Calculated properties

We ran r²SCAN+rVV10 on GdAuSnTe3 in Cmcm and found that its calculated band gap is 0.08 eV.